Simulation summary

tetragonal Rb2Cs2TeSe (P4mm) by r²SCAN+rVV10 -> ΔE_hull 42 meV atom⁻¹, cohesive energy (E_coh) 2.64 eV/atom, crystal density 3.59 g/cm^3, spin-orbit-corrected formation energy per atom -1.237 eV/atom
tetragonal ZnCdTe2 (I-42d) by HSE06 hybrid DFT -> calculated band gap 1.81 eV
orthorhombic Cd4Cu7As (Pnnm) by r2SCAN meta-GGA -> As-site Vzz -3.43 ×10²¹ V/m², As quadrupolar asymmetry parameter ηQ 0.03, modulus of the arsenic nuclear quadrupole coupling e²Qq/h 25.8 MHz, highest ν_NQR(As) 12.9 MHz
C3H5KN4O3S (P21/c) by r²SCAN+rVV10 shifted to the HSE06 gap -> principal refractive index at 589 nm (20° from a) 1.55, RI at 589 nm (along b) 1.65, refractive index (589 nm, 39° from c) 1.67
orthorhombic InPt2Zn (Cmcm) by DFT (PBEsol) (remark: without LO-TO splitting) -> highest-frequency Γ mode without LO–TO splitting 199 cm⁻¹
Ho3SnTe2 (Immm) by optB86b-vdW -> ΔEf -1.19 eV/atom
orthorhombic InAuEu (Pnma), Au–In antisite pair, charge: 0 by r2SCAN meta-GGA -> total energy change on exchanging the positions of two nearby atoms 0.56 eV
C14 Al2Hf (P63/mmc), (21-30) face by DFT (PBEsol) -> surface formation energy 1.86 J/m^2
rhombohedral Pd3Si2 (R-3m) by WC -> density of states N(E) averaged over approximately EF ± 0.2 eV 0.470 states/eV per atom
C12H12NO2P (P21) by r²SCAN+rVV10 -> ΔEf -0.15 eV/atom
monoclinic ZnCu2B2O6 (P21/c) by r²SCAN+U -> incompressibility 87 GPa
ZrSi2O6 (C2/c) by HSE06 hybrid DFT -> calculated band gap 6.79 eV
monoclinic Mo2WTa2Si3 (C2/c), Pb_Ta defect, on 1 of 8 sublattice sites by DFT (PBEsol) (remark: doubtful: the cell isn't fully relaxed) -> density of states N(E) averaged over approximately EF ± 0.4 eV 0.545 states/eV per atom
johachidolite (AlCaB3O7), hole carriers by r²SCAN + SOC -> S (600 K, doping 1e+18 cm⁻³) 808 uV/K, S (600 K, doping 1e+19 cm⁻³) 610 uV/K, S (600 K, doping 1e+20 cm⁻³) 412 uV/K, S (600 K, doping 1e+21 cm⁻³) 213 uV/K
P-3m1 ZrSe2(0001) on R-3m Bi2Te2Se(0001) by r²SCAN+rVV10 -> work of separation 0.251 J/m^2, shortest nearest-neighbor distance across the interface 3.59 Å, interface dipole 0.220 eV
triclinic C5H12CuIN2S (P-1) by r²SCAN+rVV10 -> B/G 1.91, longitudinal wave velocity 3.40 km/s, shear-wave speed cs 1.89 km/s, average sound speed v_avg 2.10 km/s, ΘD 283 K, minimum lattice contribution to the thermal conductivity 0.81 W/mK
Sc6Ir2B (Fm-3m) by r2SCAN meta-GGA -> ΔEf -0.31 eV/atom
rhombohedral KB2SbO6 (R-3) by DFT (PBEsol) -> ΔEf -2.13 eV/atom
SrCuAs2O7 (P21/c) by HSE06 hybrid DFT -> ion-clamped dielectric constant 3.08, refraction index 1.76, double refraction 0.064, normal-incidence reflectance below the band gap 0.075, electronic part of the polarisability (αel) 14.6 Å³ per formula unit
trigonal AuBiSe (P3m1) by r²SCAN+rVV10 -> DOS(EF) 0.28 per eV per atom
tetragonal FeSrC (P4/nmm) by r²SCAN+rVV10 -> log-log slope of magnetic moment versus volume 2.13, bulk modulus 57.9 GPa
monoclinic CoZn2F6 (C2/c) by HSE06 hybrid DFT -> calculated direct band gap 4.51 eV
InAl3Sb4 (P-43m), self-trapped electron by r²SCAN+rVV10 (remark: no self-trapped carrier was found) -> polaron self-trapping energy 0.00 eV
orthorhombic titanium tetrafluoride (Pnma), V_F defect, 4c site at fractional coordinates (0.3, 0.25, 0.42), growth optimized for forming this defect by r²SCAN+rVV10 with HSE06 band edges (remark: further charges may be stable) -> formation energy (charge +1, Fermi level at VBM) -4.25 eV, formation energy (charge 0, Fermi level at VBM) 0.88 eV
monoclinic TaHfSr2O6 (P21/c) by r²SCAN+rVV10 -> net magnetization 0.00 μ_B/atom
tetragonal Cd3MgTe4 (I-42m), T/K = 300 by r²SCAN+rVV10 -> lattice thermal conductivity 4.0 W/mK, isotopically pure κph 4.0 W/mK, κL at 100 nm grain size 1.8 W/mK, lattice thermal diffusivity 3.4 mm²/s, volumetric specific heat at constant volume 1.17 MJ/(m³ K), heat-capacity-weighted relative anharmonic linewidth (% of phonon frequency) 1.9
tetragonal ZnPt2Cr (I4/mmm) by r2SCAN meta-GGA -> interband imaginary permittivity ε″ at 0.5 eV 21, interband imaginary permittivity ε″ at 0.75 eV 33, interband imaginary permittivity ε″ at 1 eV 33, interband imaginary permittivity ε″ at 1.25 eV 33, interband imaginary permittivity ε″ at 1.5 eV 40, interband imaginary permittivity ε″ at 2 eV 44
BaSrRuCdO6 (Cm) by v2-sregTM -> net magnetization 0.20 μ_B/atom
MgRuSn (Fdd2) by r2SCAN meta-GGA -> density of states at the Fermi level with spin-orbit coupling 0.015 per eV per atom
AgZnPS4 (Pna21), Sr on Ag's site by HSE06 hybrid DFT -> (+/-) charge transition level above the VBM 2.54 eV, (+/-) charge transition level below the CBM 0.85 eV
Mg2BrCl3 (R-3m), S on Cl's site, in the growth that favours it most by r²SCAN+rVV10 with HSE06 band edges -> formation energy (charge +2, Fermi level at VBM) 0.38 eV, formation energy (charge +1, Fermi level at VBM) 0.67 eV, formation energy (charge 0, Fermi level at VBM) 1.75 eV, formation energy (charge -1, Fermi level at VBM) 4.31 eV
δ-germanium disulfide, conduction electrons by HSE06 hybrid DFT -> S (600 K, doping 1e+18 cm⁻³) -611 uV/K, S (600 K, doping 1e+19 cm⁻³) -415 uV/K, S (600 K, doping 1e+20 cm⁻³) -234 uV/K, S (600 K, doping 1e+21 cm⁻³) -100 uV/K